Simulation summary

Compound; Space group; Functional; Result
triclinic TaNbO5; P1; MACE-MPA-0+D3(BJ) (machine-learned potential); "unit-cell volume 276.0 Å³; number of formula units Z 3"
monoclinic Zr2TiPd4P4; Pm; DFT-r2SCAN; volume of the conventional unit cell (11 atoms) 179.3 Å³
hexagonal SrHgSi; P63/mmc; SOGGA; "volume of the conventional unit cell 150.5 Å³; number of atoms in the cell 6"
tetragonal Hf2RuPd; P4/mmm; PET-OMat-S (machine-learned potential); "cell volume 70.94 Å³; number of atoms in the cell 4"
CuAu-ordered Al0.5Ga0.5As; -; GFN1-xTB (tight binding); unit cell volume (4 atoms) 91.20 Å³
Hf2Cu3Ga; Fmmm; DFT-r2SCAN; "unit-cell volume 743.5 Å³; number of atoms in the cell 48; volume per atom 15.49 Å³"
tetragonal Pd2NiSi6; I4/mmm; DFT-PBEsol; cell volume (Z = 2) 268.1 Å³
trigonal Cd2HgS2Te; P3m1; DFT-HSE06; "cell volume V 171.9 Å³; number of atoms in the cell 6"
tetragonal Cd2ZnSe2Te; I-4m2; Stillinger-Weber (force field); "unit-cell volume (12 atoms) 333.5 Å³; volume per atom 27.79 Å³"
Na2MgSiS4; I-42m; DFT-PBEsol; volume of the unit cell (Z = 2) 315.0 Å³
rhombohedral ordered Sr0.5Ca0.5Ni2; R-3m; DFT-r2SCAN; volume of the unit cell (hexagonal axes, 36 atoms) 569.5 Å³
trigonal WMoSSe3; P3m1; DFT (LDA); "unit-cell volume 113.6 Å³; number of formula units Z 1"
orthorhombic MgTaNb; Cmme; DFT-r2SCAN; "unit cell volume 227.3 Å³; number of formula units Z 4"
monoclinic TiV47Ga15BC16; Pm; DFT-r2SCAN; "unit-cell volume (Z = 1) 952.0 Å³; volume per atom 11.90 Å³"
Ir3Rh2; I4/mmm; DFT-r2SCAN; "unit cell volume 140.8 Å³; number of formula units Z 2"
hexagonal YTi3N4; P63/mmc; PET-OMAD-S (machine-learned potential); unit-cell volume (16 atoms) 164.6 Å³